{"compound": "NiPO4", "space_group": "Pnma, #62", "system": "T = 600 K", "method": "r2SCAN+U", "cubic forces at classical thermal displacements percent of harmonic": 21, "four phonon percent of heat carrying phonons scattering": 10, "tunnelling percent of conductivity": 14}
{"compound": "4H-SiC–amorphous Ti0.9Al0.1O1.95 interface", "method": "r2SCAN with hybrid band edges", "remark": "a learned potential made the glass", "hole barrier [eV]": 1.98}
{"compound": "Mg8InGa2", "space_group": "P-1, #2", "method": "r²SCAN", "elastic constant (C45) [GPa]": 0.6, "elastic constant (C46) [GPa]": 0.5, "elastic constant (C56) [GPa]": 0.8}
{"compound": "GaSe2", "space_group": "P-1", "method": "HSE06 + spin-orbit coupling", "undoped Seebeck coefficient (900 K) [μV/K]": -602}
{"compound": "CePdSb2", "space_group": "P4/nmm, #129", "method": "r²SCAN", "mean Bader basin volume (Ce) [Å³]": 21.5, "mean Bader basin volume (Pd) [Å³]": 19.4, "mean Bader basin volume (Sb) [Å³]": 29.4}
{"compound": "BaPb(BO3)2", "space_group": "R-3", "method": "r²SCAN", "bulk modulus [GPa]": 96}
{"compound": "Ru9Co", "space_group": "P-6m2, #187", "method": "r²SCAN", "volume [Å³/atom]": 13.3}
{"compound": "Ni3Ge/ZnO(0001) Schottky contact", "method": "r²SCAN", "interface energy [J/m²]": 1.26}
{"compound": "Sr3TeSe2", "space_group": "Immm, #71", "method": "r2SCAN+rVV10", "field gradient Vzz (Te) [×10²¹ V/m²]": 3.11, "field gradient's asymmetry (Te)": 0.19, "field gradient Vzz (Se) [×10²¹ V/m²]": 1.09, "field gradient's asymmetry (Se)": 0.94}
{"compound": "rhombohedral C3H9In", "method": "r2SCAN+rVV10", "mean Bader charge (In) [e]": 1.28, "mean Bader charge (C) [e]": -0.44, "mean Bader charge (H) [e]": 0.01}
{"compound": "Mg3NbAu4", "space_group": "P4/mmm", "system": "+2% biaxial strain in the (001) plane", "method": "MS-PBEl", "remark": "doubtful: the k-mesh, or the interpolation on it, may be too coarse", "density of states within about 0.2 eV of the Fermi level [states/eV per atom]": 0.400}
{"compound": "La2In5Ga", "space_group": "Amm2, #38", "method": "r²SCAN", "mean Bader basin volume (La) [Å³]": 24.7, "mean Bader basin volume (In) [Å³]": 27.3, "mean Bader basin volume (Ga) [Å³]": 24.6}
{"compound": "Sc7SiS5", "space_group": "Cmcm, #63", "method": "r²SCAN", "formation energy [eV/atom]": -1.78}
{"compound": "K4P2S6·4H2O", "space_group": "P2_1/c, #14", "method": "r2SCAN shifted to the HSE06 gap", "refractive index at long wavelengths": 1.87, "electronic permittivity": 3.49, "refractive index at 589 nm": 1.92, "birefringence at long wavelengths": 0.073, "birefringence at 589 nm": 0.079, "Abbe number": 23}
{"compound": "Y3InP", "space_group": "Pnma, #62", "method": "r2SCAN+rVV10", "magnetic moment [μB/atom]": 0.17}
{"compound": "C4H6Mn2O6", "space_group": "P2_1/c, #14", "method": "r2SCAN+U+rVV10", "electrons per atom (filled shells, O 2p)": 4.9, "band centre from the valence band top (filled shells, O 2p) [eV]": -4.49}